Compound; Space group; Functional; Volume of the conventional unit cell [Å³]; Number of atoms in the cell; Volume per atom [Å³]
LiMnTe₂; P3m1, #156; r2SCAN+rVV10; 118.8; 4; 29.69